Simulation summary

At the r2SCAN+U level, triclinic NaTi₂O₄ (P1) shows a volume of the conventional unit cell (Z = 2) of 175.7 Å³.
According to DFT-PBE, Cd3B2Sn3C2 (P-6m2) has a volume of the conventional unit cell (Z = 1) of 183.6 Å³.
At the PBE+D3(BJ) level, cubic potassium bismuthide (Fm3̄m) shows a volume of the conventional unit cell (Z = 4) of 605.9 Å³ and a volume per atom of 37.87 Å³.
According to DFT-r2SCAN, Y2FeN3 (Immm) has a volume of the conventional unit cell of 151.6 Å³, a number of formula units Z of 2 and a volume per atom of 12.63 Å³.
At the r2SCAN+U+rVV10 level, monoclinic Cs₂KCu₂Br₆ (C2/m) shows a volume of the conventional unit cell (Z = 2) of 784.7 Å³ and a volume per atom of 35.67 Å³.
At the PBE+D3(BJ) level, orthorhombic MgZnO₂ (Cmmm) shows a volume of the conventional unit cell (16 atoms) of 202.5 Å³.
At the DFT-r2SCAN level, orthorhombic Mg₆Zn₂Ga (Immm) shows a volume of the conventional unit cell (Z = 4) of 713.5 Å³.
According to vdW-DF, Na2PtH6 (Fm-3m) has a volume of the conventional unit cell (36 atoms) of 411.5 Å³.
At the DFT-r2SCAN level, trigonal SrCdSnH₂ (P3m1) shows a volume of the conventional unit cell of 97.04 Å³ and a number of atoms in the cell of 5.
At the optB86b-vdW level, tetragonal CsCuI₂ (P4/nmm) shows a volume of the conventional unit cell (8 atoms) of 297.3 Å³.
According to DFT-r2SCAN, Ca2MgRu2 (Immm) has a volume of the conventional unit cell of 218.7 Å³ and a number of atoms in the cell of 10.
According to DFT-PBEsol, monoclinic Ba₃SrAg₄Se₆ (Cm) has a volume of the conventional unit cell of 744.1 Å³ and a number of formula units Z of 2.